compound & symmetry & method & result \\
\hline
titanium phosphide (TiP) & P6₃/mmc, #194 & r²SCAN & mean Bader basin volume (Ti) 9.6 Å³; mean Bader basin volume (P) 21.4 Å³ \\
Ba2CdIrO6 & Fm-3m & r²SCAN & mean Bader basin volume (Ba) 22.5 Å³; mean Bader basin volume (Cd) 12.8 Å³; mean Bader basin volume (Ir) 10.2 Å³; mean Bader basin volume (O) 12.8 Å³ \\